Calculated properties

InRbBr$_{2}$ (space group C2/c, #15); r2SCAN; cell volume 616.5 Å³; number of formula units Z 4; volume per atom 38.53 Å³
Sn$_{4}$CdCu$_{3}$La$_{2}$ (space group P$\bar{4}$m2, #115); r2SCAN-L; cell volume 228.6 Å³; number of atoms in the cell 10
Ta$_{6}$Ti (space group R$\bar{3}$, #148); vdW-DF-cx; cell volume (hexagonal axes, Z = 3) 369.4 Å³; volume per atom 17.59 Å³
ZrPt3S8 (space group P-3m1); r2SCAN+D3(BJ); cell volume (Z = 1) 233.4 Å³
antifluorite sodium telluride; HSE06; cell volume (Z = 4) 385.7 Å³
InPt (space group C2/m, #12); r2SCAN; cell volume (Z = 10) 377.2 Å³
ScGa$_{3}$O$_{6}$ (space group R3, #146); PBE; cell volume (hexagonal axes) 315.8 Å³; number of atoms in the cell 30
IrS$_{2}$ (iridium disulfide) (space group Pnma, #62); revTPSS; cell volume 401.5 Å³; number of atoms in the cell 24